With r2SCAN+rVV10, we obtain for KNaTeBr₆ in No. 149 a heat of formation of -1.05 eV atom⁻¹.

With DFT (r2SCAN), we obtain for Hg₂Pt₃O₈ in No. 166 a Pt–O nearest-neighbor distance of 2.02 Å and a Hg–O nearest-neighbor distance of 2.31 Å.

With r2SCAN+rVV10, we obtain for C₁₂H₁₁Cl₂HgNOS in No. 2 an effective mass of holes at 24° to the ac-plane normal of 20 m0 and an effective mass of holes at an angle of 11° to [101] of 22 m0.

With PBEsol with spin–orbit coupling, we obtain for PtSnSi in No. 166 a free-carrier plasma frequency of 6.5 eV, a Fermi velocity vF (rms) of 0.91 ×10⁶ m/s, a density of states at the Fermi level for both spins of 0.38 per eV per atom, a λep of 0.67, a transport e-ph coupling strength (λtr) of 0.68 and a phonon energy at which the cumulative transport electron-phonon coupling reaches half its total of 8.1 meV.

With DFT (r2SCAN), we obtain for a neutral Ca vacancy in Ca3BN3 in P4/mmm (site 2h at 0.5 0.5 0.28, Ca-rich) an E_form of 3.20 eV.

Calculations on Sr₂ZnSbAs in No. 36 with r2SCAN+rVV10 yield an elastic tensor component C11 of 110 GPa, an elastic tensor component C12 of 28.8 GPa, an elastic tensor component C13 of 17.8 GPa, an elastic tensor component C22 of 71.5 GPa, an elastic tensor component C23 of 18.3 GPa and an elastic tensor component C33 of 62.8 GPa.

With DFT (r2SCAN), we obtain for Zr3SbN in Cmcm a plasma energy ħω_p of 2.74 eV, a √⟨v_F²⟩ of 3.65 ×10⁵ m/s, an interconnect figure of merit ρλ of 25.7 ×10⁻¹⁶ Ω m², a minimum plasma frequency of 2.08 eV, a maximum plasma frequency of 3.15 eV and a figure of merit ρλ along the optimal transport axis of 20.3 ×10⁻¹⁶ Ω m².

Calculations on Y₆InAl₂ in No. 71 with DFT (r2SCAN) yield a plasma energy ħω_p of 1.31 eV, a √⟨v_F²⟩ of 1.87 ×10⁵ m/s, an interconnect figure of merit ρλ of 58.2 ×10⁻¹⁶ Ω m², a minimum plasma frequency of 1.28 eV, a maximum plasma frequency of 1.35 eV and a figure of merit ρλ along the optimal transport axis of 54.9 ×10⁻¹⁶ Ω m².

With r2SCAN+rVV10, we obtain for a neutral vacancy on the Ga sublattice in InGa₂As₃ in No. 9 (Wyckoff 4a, (x, y, z) = (0.0, 0.42, -0.0), Ga-rich chemical potentials) (remark: ends as As on Ga's site beside a vacancy of As) an energy of formation with atoms fixed at their unrelaxed positions of 3.99 eV.

With r2SCAN+rVV10, we obtain for Zn₂GaO₃(NO₃) in No. 36 a magnetic moment per atom of 0.00 Bohr magnetons per atom.

With r2SCAN+rVV10, we obtain for Fm-3m TiC(100) on Ia-3 AgSbF6(100) a minimum interfacial distance of 2.23 Å and an interfacial dipole of -0.43 eV.

Calculations on Hf3NbCN2 in I4mm with hybrid DFT (HSE06) yield a calculated band gap Eg of 0.00 eV.